DFT results

Q: What does DFT-r2SCAN give for Mg4CdZnO6 (C2/m)?
A: The unit cell volume is 240.7 Å³, the number of atoms in the cell is 24 and the volume per atom is 10.03 Å³.

Q: What does r²SCAN+D3(BJ) give for HfZr2S3Te3 (Cm)?
A: The unit-cell volume (Z = 2) is 485.1 Å³.

Task: estimate the DFT-r2SCAN result for half-Heusler LiGaSn.
Answer: unit-cell volume (Z = 4) 253.2 Å³ and volume per atom 21.10 Å³

Task: estimate the DFT-r2SCAN result for Zr5Ge (P-62m).
Answer: cell volume V (Z = 1) 130.2 Å³

Task: estimate the DFT-r2SCAN result for Ca3GeN3 (R-3).
Answer: unit cell volume (hexagonal axes) 677.5 Å³ and number of atoms in the cell 42

Q: What does PBE+U give for LiAgCrF6 (P-31c)?
A: The unit-cell volume is 229.7 Å³ and the number of atoms in the cell is 18.

Q: What does DFT-r2SCAN give for Cr3V2O8 (P1)?
A: The volume of the conventional unit cell is 128.0 Å³ and the number of formula units Z is 1.

Q: What does PET-OMAD-S (machine-learned potential) give for AlGa3S6 (P1)?
A: The unit cell volume is 213.2 Å³ and the number of atoms in the cell is 10.

Task: estimate the PET-MAD-S 1.6 (machine-learned potential) result for ordered Hg0.5Zn0.5Te (R3m).
Answer: unit cell volume (hexagonal axes) 382.9 Å³, number of atoms in the cell 12 and volume per atom 31.91 Å³

Q: What does DFT-r2SCAN give for ordered Sr0.8Ca0.2Te (I4/mmm)?
A: The volume of the conventional unit cell (20 atoms) is 734.1 Å³.

Task: estimate the DFT-PBEsol result for Mg3ZnSe4 (Pm-3m).
Answer: cell volume V (8 atoms) 158.1 Å³

Q: What does PET-OMat-S (machine-learned potential) give for elpasolite Cs2NaYBr6 (Fm-3m)?
A: The unit cell volume (Z = 4) is 1521 Å³.

Q: What does DFT-PBEsol give for TlHg2O3 (Pmmn)?
A: The volume of the conventional unit cell is 203.3 Å³ and the number of atoms in the cell is 12.

Task: estimate the PET-OMAD-S (machine-learned potential) result for Hf4Ni4SnGe3 (P-43m).
Answer: unit cell volume 201.1 Å³ and number of atoms in the cell 12

Q: What does DFT-r2SCAN give for ordered W0.8Mo0.2 (I4/m)?
A: The cell volume is 158.5 Å³ and the number of atoms in the cell is 10.

Q: What does DFT-r2SCAN give for Ag2HgSiSe2Te2 (Fmm2)?
A: The volume of the unit cell (Z = 4) is 921.9 Å³.

Q: What does DFT-PBEsol give for FePt2Ni (Cmmm)?
A: The unit-cell volume (Z = 2) is 104.5 Å³ and the volume per atom is 13.07 Å³.

Task: estimate the DFT (LDA) result for GeScSbS4 (R3m).
Answer: volume of the unit cell (hexagonal axes, Z = 3) 431.1 Å³

Task: estimate the DFT-r2SCAN result for VP2O6 (C2/c).
Answer: unit cell volume (Z = 4) 417.2 Å³

Task: estimate the PET-OMat-S (machine-learned potential) result for Mn2ZrGe2 (I4/mmm).
Answer: unit cell volume 156.0 Å³ and number of atoms in the cell 10

Task: estimate the PET-OMat-S (machine-learned potential) result for Y3Sb2Se (C2/m).
Answer: conventional cell volume 335.9 Å³ and number of formula units Z 2

Task: estimate the DFT-PBEsol result for AlB2-type TaB2 (P6/mmm).
Answer: conventional cell volume (3 atoms) 27.09 Å³ and volume per atom 9.030 Å³

Q: What does GFN1-xTB (tight binding) give for 3R-WS2 (R3m) (remark: doubtful: it relaxed to a cell whose proportions differ from the given one's by over 8%)?
A: The unit cell volume (hexagonal axes) is 152.5 Å³, the number of atoms in the cell is 9 and the volume per atom is 16.95 Å³.

Q: What does DFT-r2SCAN give for K2SiBr6 (I4/m)?
A: The unit cell volume is 546.9 Å³ and the number of formula units Z is 2.

Task: estimate the DFT-PBE result for TiTaO4 (P21/c).
Answer: cell volume V (Z = 2) 137.8 Å³ and volume per atom 11.49 Å³

Q: What does r²SCAN+D4 give for Ag2SO3 (P21/c)?
A: The unit cell volume (Z = 4) is 344.5 Å³.

Task: estimate the DFT-r2SCAN result for Sc3ZrNi (C2/m).
Answer: unit cell volume 413.6 Å³ and number of atoms in the cell 20

Task: estimate the DFT-HSE06 result for CsAgCl2 (P4/nmm).
Answer: cell volume V 260.5 Å³ and number of formula units Z 2

Q: What does DFT-PBEsol give for WSi (Pm-3m)?
A: The volume of the conventional unit cell is 27.82 Å³ and the number of formula units Z is 1.

Q: What does DFT-HSE06 give for Zr3Si5 (P-62m)?
A: The unit cell volume (8 atoms) is 132.4 Å³.

Task: estimate the DFT-PBEsol result for Zn2SnSe4 (P-42m).
Answer: unit cell volume 173.5 Å³ and number of atoms in the cell 7

Task: estimate the DFT-r2SCAN result for MgZrIrCu (F-43m).
Answer: cell volume V (16 atoms) 260.5 Å³